Task: estimate the r²SCAN+U result for Nd<sub>4</sub>NiMn<sub>3</sub>O<sub>12</sub> [P-1].
Answer: mean atomic volume 12 Å³/atom

Q: What does DFT (r2SCAN) give for Y<sub>3</sub>CuAg [Cmcm]?
A: The modulus of rigidity (G) is 33.1 GPa, the elastic modulus is 84.4 GPa, the Poisson ratio is 0.27, the density ρ is 5.91 g/cm^3, the bulk modulus (K) is 62.2 GPa and the universal anisotropy factor A<sub>U</sub> is 0.01.